Computed values

ZnSrF<sub>4</sub> (space group Cmcm, no. 63)
functional: PET-OMat-S (machine-learned potential)
cell volume V: 361.4 Å³
number of atoms in the cell: 24

Pd<sub>4</sub>NiIr (space group Amm2, no. 38)
functional: MACE-MPA-0 (machine-learned potential)
cell volume V: 174.6 Å³
number of formula units Z: 2

CoSr<sub>2</sub>TeSe<sub>5</sub> (space group P2<sub>1</sub>, no. 4)
functional: r2SCAN
cell volume V: 2029 Å³
number of formula units Z: 8
volume per atom: 28.18 Å³

SrMg2H6 (space group P4/mmm)
functional: LAK
cell volume V: 114.6 Å³
number of atoms in the cell: 9

γ-vanadium dihydride (space group Fm-3m, no. 225)
functional: r2SCAN
cell volume V (Z = 4): 73.59 Å³

Ti<sub>2</sub>SnSrO<sub>6</sub> (space group P4mm, no. 99)
functional: PBE+U
cell volume V: 125.8 Å³
number of formula units Z: 1

Sn<sub>3</sub>Si<sub>3</sub>C<sub>2</sub> (space group P3m1, no. 156)
functional: PET-OMAD-S (machine-learned potential)
cell volume V: 171.5 Å³
number of formula units Z: 1

W<sub>2</sub>TeO<sub>9</sub> (space group P4/mmm, no. 123)
functional: r2SCAN
cell volume V (Z = 1): 163.2 Å³
volume per atom: 13.60 Å³

AgAuScY (space group P4mm, no. 99)
functional: r2SCAN
cell volume V (Z = 1): 85.86 Å³
volume per atom: 21.47 Å³

K3NbSeTe3 (space group R3m)
functional: PBEsol
cell volume V (hexagonal axes): 867.6 Å³
number of atoms in the cell: 24

CoBaF<sub>4</sub> (space group Cmc2<sub>1</sub>, no. 36)
functional: r²SCAN+D3
cell volume V (Z = 4): 351.6 Å³

BaSbSi (space group P-6m2, no. 187)
functional: AM05
cell volume V: 92.13 Å³
number of atoms in the cell: 3